Compound & Symmetry & Method & Remark & Net moment per formula unit [μB] \\
\hline
rokühnite (FeCl$_{2}$·2H$_{2}$O) & - & r2SCAN+U+rVV10 & - & 0.00 \\
TmV17B36 & P6/mmm & r²SCAN & 4f moments left out & 0.00 \\
rocksalt EuSe & - & HSE06+D3 & - & 7.0 \\
SnPd$_{5}$Si & P4/mmm & r²SCAN & - & 0.00 \\
V3Cr2Ni & P4/mmm & r²SCAN & - & 0.87 \\
GdSbO$_{4}$ & P2/c & r²SCAN & another spin order may be lower & 7.00 \\
RaSrTe4 & I422 & r2SCAN+rVV10 & - & 0.00 \\
MnBeF$_{6}$ & Imm2 & r²SCAN & - & 0.00 \\
Re$_{2}$Sc & P6$_{3}$/mmc & r2SCAN+rVV10 & - & 0.00 \\
PbAuF8 & P-1 & HSE06 & - & 0.00 \\
Eu3HgO & Pm-3m & r²SCAN & - & 22.5 \\
Cu$_{2}$NiCo & R$\bar{3}$m & r2SCAN+SOC & another spin order may be lower & 2.03 \\
Cs3CeF6 & Fm-3m & PBE & - & 1.0 \\
MoSc$_{3}$O$_{7}$ & C222$_{1}$ & r2SCAN+U & - & 1.00 \\
W2CrFe & Fm-3m & WC & doubtful: the run may have ended in a false, metastable or unconverged electronic or spin state & 0.00 \\
PtCoMnV & Pmmm & LDA & - & 1.11 \\